{"formula": "BaTiO3", "sg": "C2221", "case": "C on O's site, site 8c at 0.0 0.16 0.92, in the growth that favours it most", "xc": "r²SCAN with HSE06 band edges", "energy of formation for net charge -1 with the electron chemical potential at the VBM [eV]": 6.46, "energy of formation for net charge -2 with the electron chemical potential at the VBM [eV]": 8.88}
{"formula": "Zn5Se4S", "sg": "R3m, no. 160", "case": "selenium self-interstitial (Se_i), in the growth that favours it most", "xc": "r²SCAN with HSE06 band edges", "energy of formation for net charge +2 with the electron chemical potential at the VBM [eV]": 2.18, "energy of formation for net charge +1 with the electron chemical potential at the VBM [eV]": 2.11, "energy of formation for net charge -1 with the electron chemical potential at the VBM [eV]": 5.05}
{"formula": "indium orthovanadate-V", "case": "fluorine replacing oxygen (F_O), site 4g at 0.29 0.4 0.04, in the growth that favours it most", "xc": "r²SCAN with HSE06 band edges", "remark": "further charges may be stable", "energy of formation for net charge +1 with the electron chemical potential at the VBM [eV]": -2.26}
{"formula": "Zn2GeSiP4", "sg": "I-4, no. 82", "case": "terbium replacing zinc (Tb_Zn), site 2c at 0 0.5 0.25, in the growth that favours it most", "xc": "r²SCAN with HSE06 band edges", "energy of formation for net charge +1 with the electron chemical potential at the VBM [eV]": 1.43, "energy of formation for net charge 0 with the electron chemical potential at the VBM [eV]": 3.13, "energy of formation for net charge -1 with the electron chemical potential at the VBM [eV]": 5.32, "energy of formation for net charge -2 with the electron chemical potential at the VBM [eV]": 7.73}
{"formula": "In2Ag2TeSe3", "sg": "C2, no. 5", "case": "missing tellurium atom (v_Te), in the growth that favours it most", "xc": "r²SCAN+rVV10 with HSE06 band edges", "remark": "further charges may be stable", "energy of formation for net charge +2 with the electron chemical potential at the VBM [eV]": 1.41, "energy of formation for net charge 0 with the electron chemical potential at the VBM [eV]": 1.71, "energy of formation for net charge -1 with the electron chemical potential at the VBM [eV]": 2.60, "energy of formation for net charge -2 with the electron chemical potential at the VBM [eV]": 3.80}
{"formula": "BaAgP3O9", "sg": "P212121", "case": "Tb on Ag's site, in the growth that favours it most", "xc": "r²SCAN with HSE06 band edges", "remark": "further charges may be stable", "energy of formation for net charge +2 with the electron chemical potential at the VBM [eV]": -1.15}
{"formula": "Ti-Ni-Al-Bi compound Ti2Ni2AlBi", "sg": "I-42d, no. 122", "case": "missing nickel atom (v_Ni), in the growth that favours it most", "xc": "r²SCAN with HSE06 band edges", "energy of formation for net charge +4 with the electron chemical potential at the VBM [eV]": 1.20, "energy of formation for net charge +3 with the electron chemical potential at the VBM [eV]": 1.00, "energy of formation for net charge +2 with the electron chemical potential at the VBM [eV]": 0.99, "energy of formation for net charge +1 with the electron chemical potential at the VBM [eV]": 1.15, "energy of formation for net charge 0 with the electron chemical potential at the VBM [eV]": 1.47}
{"formula": "zinc-blende GeSi", "case": "ruthenium replacing germanium (Ru_Ge), in the growth that favours it most", "xc": "r²SCAN with HSE06 band edges", "remark": "further charges may be stable", "energy of formation for net charge 0 with the electron chemical potential at the VBM [eV]": 2.44, "energy of formation for net charge -1 with the electron chemical potential at the VBM [eV]": 3.27, "energy of formation for net charge -2 with the electron chemical potential at the VBM [eV]": 4.39, "energy of formation for net charge -3 with the electron chemical potential at the VBM [eV]": 6.04}